Simulation summary

| formula | space group | theory | DOS at the Fermi level [per eV per atom] |
|---|---|---|---|
| tetragonal Sr2Pt3AgAs4 | P-4m2, No. 115 | r²SCAN | 0.27 |
| tetragonal Zr2Ni9Sb | P4/mmm, No. 123 | r²SCAN | 0.36 |
| tetragonal Zr2AgGe2 | P4/mbm, No. 127 | r²SCAN | 0.30 |
| CaAgAs | P-62m | r²SCAN | 0.003 |
| tetragonal Y2TiNi4Ge3 | P-4m2, No. 115 | r²SCAN | 0.55 |
| rock-salt GeS | Fm-3m, No. 225 | r²SCAN | 0.003 |
| Y3MgAg2 | P4/mmm | r²SCAN | 0.77 |
| trigonal LaIn2Ge2 | P-3m1, No. 164 | r²SCAN | 0.37 |